When fluorite CeO2 is calculated with r2SCAN, the cV(298 K) is 0.359 J/g·K. When Ba3GaN3 (No. 176) is calculated with r2SCAN, the cV(298 K) is 0.294 J/g·K. We ran r2SCAN on wurtzite-derived BeSiN2 and found that its cV(298 K) is 0.770 J/g·K. When Sr3CoON2 (No. 123) is calculated with r2SCAN, the cV(298 K) is 0.415 J/g·K. We ran r2SCAN on KTe3O6F (No. 148) and found that its cV(298 K) is 0.416 J/g·K. We ran r2SCAN on MgB4 (No. 62) and found that its cV(298 K) is 1.01 J/g·K. We ran r2SCAN on Ca2ZrS4 (No. 55) and found that its cV(298 K) is 0.534 J/g·K. When fluorite CdF2 is calculated with r2SCAN, the cV(298 K) is 0.445 J/g·K.